Crystal & Space group & Method & Result \\
\hline
SrO2 & I4/mmm & r²SCAN+rVV10 & cell volume (Z = 2) 82.26 Å³ \\
scandium osmium chloride Sc$_4$OsCl$_4$ & C2/c & MACE-MPA-0 (machine-learned potential) & cell volume 805.7 Å³; number of formula units Z 4 \\
TiCrB4 & P6/mmm & HSE06 & cell volume (12 atoms) 93.82 Å³; volume per atom 7.818 Å³ \\
rock salt CdO & - & rVV10 & cell volume 109.3 Å³; number of formula units Z 4 \\
C54-TiSi$_2$ & - & PBEsol & cell volume (Z = 8) 330.8 Å³ \\
ordered SrHf$_{0.5}$Zr$_{0.5}$O$_3$ & C2/m & PBEsol & cell volume 272.0 Å³; number of atoms in the cell 20 \\
lithium bismuth sulfide Li$_5$BiS$_4$ & R-3m & r2SCAN & cell volume (hexagonal axes, Z = 6) 1109 Å³; volume per atom 18.48 Å³ \\
calcium aluminum tantalum oxide Ca$_2$AlTaO$_6$ & P4/mmm & revTPSS & cell volume (Z = 1) 117.2 Å³ \\
palladium platinum iodide PdPtI$_4$ & Pc & PBEsol & cell volume 376.1 Å³; number of atoms in the cell 12 \\
ScSn$_4$ intermetallic & Cmmm & r2SCAN & cell volume 508.2 Å³; number of atoms in the cell 20 \\
WMo$_2$ intermetallic & P-3m1 & SevenNet-0 (machine-learned potential) & cell volume 48.16 Å³; number of atoms in the cell 3; volume per atom 16.05 Å³ \\
hexagonal Al2 Ga1 In1 N4 & P$\bar{6}$m2 & r2SCAN & cell volume 92.59 Å³; number of formula units Z 1 \\
Zn2SeS & P-4m2 & RPBE & cell volume (4 atoms) 90.41 Å³ \\
ordered Hf$_{0.5}$Ti$_{0.5}$B$_2$ & I-4m2 & PBEsol & cell volume (12 atoms) 108.7 Å³; volume per atom 9.057 Å³ \\
nickel copper zinc antimonide NiCu$_2$ZnSb$_2$ & I2$_1$2$_1$2$_1$ & r²SCAN+rVV10 & cell volume (24 atoms) 405.4 Å³ \\
L12 Ni$_3$Au & - & EAM (force field) & cell volume (Z = 1) 49.50 Å³; volume per atom 12.37 Å³ \\
H1 P1 Zn1 & Cc & r2SCAN & cell volume 198.7 Å³; number of atoms in the cell 12; volume per atom 16.56 Å³ \\
Rb2CdSe2O6 & R-3m & PBEsol & cell volume (hexagonal axes) 563.0 Å³; number of atoms in the cell 33 \\
fluorite-type NiSi$_2$ & - & PBE & cell volume 161.3 Å³; number of formula units Z 4 \\
In2BiSe & P4/mmm & PET-OMat-S (machine-learned potential) & cell volume (4 atoms) 116.5 Å³ \\
Ba2Ca5Ir3N8 & P4mm & r2SCAN & cell volume 318.2 Å³; number of atoms in the cell 18; volume per atom 17.68 Å³ \\
Br1 K1 O6 Pd1 & P312 & LDA & cell volume 125.0 Å³; number of formula units Z 1 \\
ZrV3O6 & R-3 & PBEsol & cell volume (hexagonal axes) 710.3 Å³; number of atoms in the cell 60 \\
Cs2AgAuCl6 & I4/mmm & HSE06 & cell volume (20 atoms) 639.2 Å³ \\